First-principles data

triclinic C$_{6}$H$_{16}$Cl$_{4}$N$_{2}$O$_{4}$Pd (P$\bar{1}$) | r2SCAN+rVV10 | volume of the unit cell (33 atoms) 360.0 Å³